DFT results

Formula & Symmetry & Functional & Remark & Result \\
\hline
Ba3GeN3H & R3m & HSE06 hybrid DFT & - & magnetic moment 0.00 μB per formula unit \\
CrFeO3 & R3c & PBEsol+U & - & magnetic moment 0.00 μB per formula unit \\
Na₃ZnMn₂FeSc₃O₁₀ & Cm & r2SCAN meta-GGA & - & net moment per formula unit 0.00 μB \\
Ba₂BeAs₂ & Cmce & r2SCAN meta-GGA & - & magnetic moment 0.00 μB/formula unit \\
MnSe₂ & Pnnm & r2SCAN+rVV10 & - & net magnetic moment 0.00 μB/formula unit \\
Nd2PtSi2 & C2/m & r2SCAN meta-GGA & 4f moments left out & net magnetic moment 0.00 μB per formula unit \\
LaH(CN2) & P21/m & GGA-PBEsol & - & magnetic moment 0.00 μB/formula unit \\
KCrTe₂ & R-3m & GGA-PBEsol & - & magnetic moment 3.0 μB/formula unit \\
Eu4AgAs & Cmmm & HISS & another spin order may be lower & net magnetic moment 29.88 μB per formula unit \\
YCu₄Si₃ & P4/mmm & r2SCAN meta-GGA & - & magnetic moment 0.00 μB per formula unit \\
ZrSnO₄ & P2/c & GGA-PBEsol & - & total magnetic moment per formula unit 0.00 μB \\
Ni₅O₆ & C2/m & r2SCAN meta-GGA & - & magnetic moment per formula unit 0.00 μB \\
L10 Ni₂FeGa & I4/mmm & r2SCAN meta-GGA & - & net magnetic moment 4.17 μB/formula unit \\
Ag₂PbO₂ & C2/c & r2SCAN+rVV10 & - & total spin moment 0.00 μB per formula unit \\
MnO₂ & R-3m & r2SCAN+rVV10 & the magnetic order is undecided & total magnetic moment per formula unit 0.00 μB \\
AuGaHfO₃ & C2/c & r2SCAN meta-GGA & - & total magnetic moment per formula unit 0.00 μB \\
K₂EuCdBiSb & I2₁2₁2₁ & GGA-PBEsol & another spin order may be lower & total magnetic moment 6.95 μB/formula unit \\
Mn₂Fe₃Ni₂ & C2/m & GGA-PBEsol & not the ground state; doubtful & magnetic moment 0.64 μB per formula unit \\
B2 CoFe & Pm-3m & DFT-LDA & - & magnetic moment per formula unit 4.46 μB \\
MoSi3N4F4 & P-3 & r2SCAN+rVV10 & - & total magnetic moment 0.00 μB/formula unit \\
K₂AsP & P2₁2₁2₁ & r2SCAN+rVV10 & - & total magnetic moment 0.00 μB per formula unit \\
Ga₁₁AlSi₃₆C₃₆N₁₂ & Cm & r2SCAN meta-GGA & - & net magnetic moment 0.00 μB per formula unit \\
Zn₃InAsTe₃ & Pmm2 & r2SCAN+rVV10 & - & net moment m per formula unit 0.00 μB \\
LaTaO₄ & Pna2₁ & r2SCAN meta-GGA & - & net moment 0.00 μB/formula unit \\